DFT results

1. BiLaS (space group P4/nmm): r²SCAN+rVV10 volume of the unit cell 166.3 Å³, number of formula units Z 2
2. AlPd$_{6}$Sn (space group Amm2): PET-OMat-S (machine-learned potential) volume of the unit cell 753.0 Å³, number of atoms in the cell 48
3. CdSeSnTe (space group P6$_{3}$mc): rVV10 volume of the unit cell (8 atoms) 276.2 Å³
4. MnPV (space group Pnma): r2SCAN meta-GGA volume of the unit cell 143.4 Å³, number of atoms in the cell 12
5. Ca4FeNi2C5 (space group C2/m): DFT (PBEsol) (remark: not the ground state) volume of the unit cell 367.0 Å³, number of atoms in the cell 24, volume per atom 15.29 Å³
6. AuBaSrZn (space group F-43m): r2SCAN meta-GGA volume of the unit cell 489.0 Å³, number of atoms in the cell 16
7. Y6Al5InO18 (space group Cm): DFT (PBEsol) volume of the unit cell (Z = 2) 715.7 Å³
8. AlHO$_{4}$Sr$_{3}$ (space group I4/mcm): r2SCAN meta-GGA volume of the unit cell 506.9 Å³, number of atoms in the cell 36
9. Ga$_{4}$In$_{3}$MgSr$_{2}$ (space group P-4m2): r2SCAN meta-GGA volume of the unit cell 245.6 Å³, number of formula units Z 1
10. GdNiO$_{3}$ (space group Pnma): DFT (PBE) volume of the unit cell (Z = 4) 220.6 Å³
11. Ra2LaBiO6 (space group C2/m): DFT (PBEsol) volume of the unit cell (Z = 2) 345.4 Å³, volume per atom 17.27 Å³
12. Nb$_{3}$O$_{8}$Ti (space group P-3m1): r²SCAN+D3(BJ) volume of the unit cell 149.0 Å³, number of formula units Z 1
13. As$_{7}$Cr$_{3}$Cu$_{9}$Lu$_{2}$ (space group Pm): DFT (PBE) volume of the unit cell (Z = 1) 324.9 Å³
14. AlN (space group F-43m): DFT (PBE) volume of the unit cell (Z = 4) 85.91 Å³, volume per atom 10.74 Å³
15. LaAuSb2 (space group P4/nmm): vdW-DF3-opt2 volume of the unit cell 207.6 Å³, number of formula units Z 2, volume per atom 25.95 Å³
16. Cu$_{2}$HgSSe$_{3}$Sn (space group Cm): r2SCAN meta-GGA volume of the unit cell (16 atoms) 381.3 Å³
17. GaInS$_{2}$ (space group P4/mmm): SCAN volume of the unit cell 80.46 Å³, number of atoms in the cell 4
18. CdCl$_{6}$CsTl (space group P312): r²SCAN+rVV10 volume of the unit cell (Z = 1) 304.5 Å³
19. Ge$_{2}$Ni$_{3}$ (space group Pnma): r2SCAN meta-GGA volume of the unit cell (Z = 4) 249.8 Å³, volume per atom 12.49 Å³
20. scheelite-type O$_{4}$ScV: r2SCAN meta-GGA volume of the unit cell (24 atoms) 251.6 Å³
21. Ge$_{4}$MoZr (space group Cmmm): LAK volume of the unit cell (Z = 2) 204.8 Å³, volume per atom 17.06 Å³
22. C$_{3}$Si (space group P-6m2): revPBE+D3(BJ) volume of the unit cell (Z = 1) 45.39 Å³
23. MgTe$_{2}$Zn (space group P-4m2): DFT (PBEsol) volume of the unit cell (4 atoms) 122.2 Å³, volume per atom 30.56 Å³
24. AlBGa$_{2}$P$_{4}$ (space group P3m1): r²SCAN+rVV10+SOC volume of the unit cell 144.5 Å³, number of atoms in the cell 8
25. BeMn$_{3}$Ta$_{2}$ (space group R-3m): OFR2 volume of the unit cell (hexagonal axes, Z = 3) 221.9 Å³, volume per atom 12.33 Å³
26. AsBGaP (space group Pmm2): WC volume of the unit cell (4 atoms) 66.52 Å³
27. CdCu$_{2}$SSe$_{3}$Si (space group Cm): HSE06 hybrid DFT volume of the unit cell 349.7 Å³, number of formula units Z 2
28. Ga2Al3Sb5 (space group I-4m2): PBEsol+D3(BJ) volume of the unit cell 570.7 Å³, number of formula units Z 2
29. LiSe$_{8}$W$_{6}$ (space group R-3): vdW-DF-cx volume of the unit cell (hexagonal axes, 45 atoms) 911.6 Å³
30. Zr2AuCu (space group Cmmm): r²SCAN+rVV10 volume of the unit cell (Z = 2) 146.0 Å³, volume per atom 18.25 Å³
31. Ta$_{8}$TiV (space group R-3m): r2SCAN meta-GGA volume of the unit cell (hexagonal axes, Z = 3) 527.4 Å³, volume per atom 17.58 Å³
32. alpha-GeTe (space group R3m): PW91 volume of the unit cell (hexagonal axes, 6 atoms) 167.9 Å³